{"formula": "MgTi₂Se₄", "sg": "C2/m", "xc": "r2SCAN", "E_hull [meV per atom]": 12, "cohesive energy per atom [eV atom⁻¹]": 4.41, "density of states at the Fermi level [per eV per atom]": 0.24, "unenhanced Sommerfeld coefficient γ [mJ/(mol K²)]": 3.99, "mass density [g cm⁻³]": 4.90}
{"formula": "VRu₃Si₂", "sg": "P4/mmm", "xc": "r2SCAN", "E_hull [meV per atom]": 63, "cohesive energy per atom [eV atom⁻¹]": 6.07, "density of states at the Fermi level [per eV per atom]": 0.36, "unenhanced Sommerfeld coefficient γ [mJ/(mol K²)]": 5.10, "mass density [g cm⁻³]": 8.94}
{"formula": "Tl2AgCuCl5", "sg": "Cmc21", "xc": "r2SCAN+U+rVV10", "E_hull [meV per atom]": 45, "density of states at the Fermi level [per eV per atom]": 0.54, "unenhanced Sommerfeld coefficient γ [mJ/(mol K²)]": 11.43, "mass density [g cm⁻³]": 5.70, "ΔHf (incl. SOC) [eV atom⁻¹]": -0.831}
{"formula": "HfRh₆Al₅", "sg": "Cmmm", "xc": "r2SCAN", "E_hull [meV per atom]": 23, "cohesive energy per atom [eV atom⁻¹]": 5.87, "density of states at the Fermi level [per eV per atom]": 0.30, "unenhanced Sommerfeld coefficient γ [mJ/(mol K²)]": 8.4, "mass density [g cm⁻³]": 9.23, "ΔHf (incl. SOC) [eV atom⁻¹]": -1.117}
{"formula": "Hf₂NbC₃", "sg": "Pnma", "xc": "r2SCAN", "E_hull [meV per atom]": 5, "cohesive energy per atom [eV atom⁻¹]": 7.95, "density of states at the Fermi level [per eV per atom]": 0.24, "unenhanced Sommerfeld coefficient γ [mJ/(mol K²)]": 3.36, "mass density [g cm⁻³]": 11.18, "ΔHf (incl. SOC) [eV atom⁻¹]": -0.949}
{"formula": "Sc₂Ir₃Al₉", "sg": "C2/c", "xc": "r2SCAN", "E_hull [meV per atom]": 0.0, "cohesive energy per atom [eV atom⁻¹]": 5.31, "density of states at the Fermi level [per eV per atom]": 0.33, "unenhanced Sommerfeld coefficient γ [mJ/(mol K²)]": 10.8, "mass density [g cm⁻³]": 6.79, "ΔHf (incl. SOC) [eV atom⁻¹]": -0.890}
{"formula": "TiRhPdGe", "sg": "I4̄m2", "xc": "r2SCAN", "E_hull [meV per atom]": 78, "cohesive energy per atom [eV atom⁻¹]": 5.20, "density of states at the Fermi level [per eV per atom]": 0.66, "unenhanced Sommerfeld coefficient γ [mJ/(mol K²)]": 6.24, "mass density [g cm⁻³]": 9.47}
{"formula": "FeCo₂", "sg": "I4/mmm", "xc": "r2SCAN", "E_hull [meV per atom]": 7, "cohesive energy per atom [eV atom⁻¹]": 4.85, "density of states at the Fermi level [per eV per atom]": 0.62, "unenhanced Sommerfeld coefficient γ [mJ/(mol K²)]": 4.41, "mass density [g cm⁻³]": 8.55}
{"formula": "YbPdIn₄", "sg": "Cmcm", "xc": "r2SCAN", "E_hull [meV per atom]": 16, "cohesive energy per atom [eV atom⁻¹]": 3.16, "density of states at the Fermi level [per eV per atom]": 0.46, "unenhanced Sommerfeld coefficient γ [mJ/(mol K²)]": 6.48, "mass density [g cm⁻³]": 8.82, "ΔHf (incl. SOC) [eV atom⁻¹]": -0.536}
{"formula": "La₃Ni₄Ge₂", "sg": "C2/m", "xc": "r2SCAN", "E_hull [meV per atom]": 64, "cohesive energy per atom [eV atom⁻¹]": 4.78, "density of states at the Fermi level [per eV per atom]": 0.77, "unenhanced Sommerfeld coefficient γ [mJ/(mol K²)]": 16.20, "mass density [g cm⁻³]": 7.16}
{"formula": "YScAgZn", "sg": "F-43m", "xc": "r2SCAN", "E_hull [meV per atom]": 46, "cohesive energy per atom [eV atom⁻¹]": 3.44, "density of states at the Fermi level [per eV per atom]": 0.76, "unenhanced Sommerfeld coefficient γ [mJ/(mol K²)]": 7.12, "mass density [g cm⁻³]": 5.97}
{"formula": "CuAgAu", "sg": "C2/m", "xc": "r2SCAN", "E_hull [meV per atom]": 30, "cohesive energy per atom [eV atom⁻¹]": 3.42, "density of states at the Fermi level [per eV per atom]": 0.25, "unenhanced Sommerfeld coefficient γ [mJ/(mol K²)]": 1.77, "mass density [g cm⁻³]": 13.21, "ΔHf (incl. SOC) [eV atom⁻¹]": -0.034}
{"formula": "Sc₃Au₂Ga₃", "sg": "P6̄2m", "xc": "r2SCAN", "E_hull [meV per atom]": 90, "cohesive energy per atom [eV atom⁻¹]": 4.12, "density of states at the Fermi level [per eV per atom]": 0.47, "unenhanced Sommerfeld coefficient γ [mJ/(mol K²)]": 8.80, "mass density [g cm⁻³]": 8.09, "ΔHf (incl. SOC) [eV atom⁻¹]": -0.706}
{"formula": "Pd₃Au₄Zn₂", "sg": "C2/m", "xc": "r2SCAN", "E_hull [meV per atom]": 97, "cohesive energy per atom [eV atom⁻¹]": 3.44, "density of states at the Fermi level [per eV per atom]": 0.30, "unenhanced Sommerfeld coefficient γ [mJ/(mol K²)]": 6.39, "mass density [g cm⁻³]": 13.96, "ΔHf (incl. SOC) [eV atom⁻¹]": -0.225}
{"formula": "Sc₃CoGa₂", "sg": "Pnma", "xc": "r2SCAN", "E_hull [meV per atom]": 68, "cohesive energy per atom [eV atom⁻¹]": 4.26, "density of states at the Fermi level [per eV per atom]": 0.50, "unenhanced Sommerfeld coefficient γ [mJ/(mol K²)]": 7.08, "mass density [g cm⁻³]": 4.95}
{"formula": "Li₂CePaTe₄", "sg": "P2/m", "xc": "r2SCAN+rVV10", "E_hull [meV per atom]": 44, "cohesive energy per atom [eV atom⁻¹]": 4.31, "density of states at the Fermi level [per eV per atom]": 0.37, "unenhanced Sommerfeld coefficient γ [mJ/(mol K²)]": 6.96, "mass density [g cm⁻³]": 6.22}
{"formula": "Th₃Pd₄", "sg": "R3̄", "xc": "r2SCAN", "E_hull [meV per atom]": 10, "cohesive energy per atom [eV atom⁻¹]": 5.71, "density of states at the Fermi level [per eV per atom]": 0.69, "unenhanced Sommerfeld coefficient γ [mJ/(mol K²)]": 11.34, "mass density [g cm⁻³]": 11.69, "ΔHf (incl. SOC) [eV atom⁻¹]": -0.840}
{"formula": "LaSn2Ge", "sg": "P4/mmm", "xc": "r2SCAN", "E_hull [meV per atom]": 80, "cohesive energy per atom [eV atom⁻¹]": 4.07, "density of states at the Fermi level [per eV per atom]": 0.57, "unenhanced Sommerfeld coefficient γ [mJ/(mol K²)]": 5.40, "mass density [g cm⁻³]": 7.24, "ΔHf (incl. SOC) [eV atom⁻¹]": -0.488}
{"formula": "MgAuZn11", "sg": "C2/m", "xc": "r2SCAN", "E_hull [meV per atom]": 52, "cohesive energy per atom [eV atom⁻¹]": 1.69, "density of states at the Fermi level [per eV per atom]": 0.28, "unenhanced Sommerfeld coefficient γ [mJ/(mol K²)]": 8.5, "mass density [g cm⁻³]": 7.79, "ΔHf (incl. SOC) [eV atom⁻¹]": -0.050}
{"formula": "La₂Pd₂In", "sg": "P4/mbm", "xc": "r2SCAN", "E_hull [meV per atom]": 0.0, "cohesive energy per atom [eV atom⁻¹]": 4.59, "density of states at the Fermi level [per eV per atom]": 0.62, "unenhanced Sommerfeld coefficient γ [mJ/(mol K²)]": 7.25, "mass density [g cm⁻³]": 8.09}
{"formula": "PuIrSn", "sg": "P6̄2m", "xc": "r2SCAN", "E_hull [meV per atom]": 0.0, "cohesive energy per atom [eV atom⁻¹]": 5.30, "density of states at the Fermi level [per eV per atom]": 0.70, "unenhanced Sommerfeld coefficient γ [mJ/(mol K²)]": 4.95, "mass density [g cm⁻³]": 14.32, "ΔHf (incl. SOC) [eV atom⁻¹]": -0.767}
{"formula": "La₂ScPd₉", "sg": "P4/mmm", "xc": "r2SCAN", "E_hull [meV per atom]": 9, "cohesive energy per atom [eV atom⁻¹]": 4.89, "density of states at the Fermi level [per eV per atom]": 0.25, "unenhanced Sommerfeld coefficient γ [mJ/(mol K²)]": 7.1, "mass density [g cm⁻³]": 10.08}
{"formula": "SrGa3Al4", "sg": "P4/mmm", "xc": "r2SCAN", "E_hull [meV per atom]": 46, "cohesive energy per atom [eV atom⁻¹]": 3.32, "density of states at the Fermi level [per eV per atom]": 0.19, "unenhanced Sommerfeld coefficient γ [mJ/(mol K²)]": 3.52, "mass density [g cm⁻³]": 4.17}
{"formula": "Ni4Au3", "sg": "I4/mmm", "xc": "r2SCAN", "E_hull [meV per atom]": 103, "cohesive energy per atom [eV atom⁻¹]": 4.02, "density of states at the Fermi level [per eV per atom]": 0.75, "unenhanced Sommerfeld coefficient γ [mJ/(mol K²)]": 12.32, "mass density [g cm⁻³]": 14.41, "ΔHf (incl. SOC) [eV atom⁻¹]": 0.090}